First-principles data

| compound | space group | system | theory | cell length a [Å] | unit-cell edge length b [Å] | lattice parameter c [Å] | mean dopant–neighbour distance over the 7 closest atoms [Å] | lattice volume change on a per-atom basis [%] |
|---|---|---|---|---|---|---|---|---|
| tungsten diphosphide (WP<sub>2</sub>) | Cmc2<sub>1</sub> | magnesium substituting for tungsten (Mg<sub>W</sub>), 1 out of 12 | r²SCAN | 3.200 | 11.23 | 4.998 | 2.587 | 1.233 |